Computed values

Fm-3m Pt(111) on Pnna BiTaO4(010) by r²SCAN+rVV10 => shortest interfacial contact distance 2.71 Å, interface dipole potential 1.42 eV
cubic YP (100) grown on tetragonal K2PtCl4 (111) by r²SCAN+rVV10 => shortest interfacial contact distance 2.23 Å, interface dipole potential -0.25 eV